{"formula": "ordered In₀.₅Al₀.₅P", "sg": "Pmn2₁", "xc": "derived from a search for surface states (r²SCAN)", "remark": "may differ on a face or cut of like energy", "bulk bandgap retention at the surface with a semilocal functional [%]": 92}